Simulation summary

Formula  Space group  Case  Method  Median free path (heat carriers) [nm]  Median speed (heat carriers) [km/s]  Median lifetime (heat carriers) [ps]
αII-VO(PO₄)  -  at T = 300 K  r²SCAN+rVV10  38  3.4  9.5
ZnAl2Se3S  P1  at 300 K  r²SCAN  150  2.6  54
Cu2MgSiS4  Pmn21  at 300 K  r²SCAN  130  2.7  42
Ni₃P₂Se₈  P-3m1, #164  at T = 600 K  r²SCAN+rVV10  14  1.6  8.5